When Fe$_{2}$Pd$_{9}$Au (P4/mmm, tetragonal) is calculated with DFT (r2SCAN), the net magnetic moment μ is 0.8 μ_B/atom.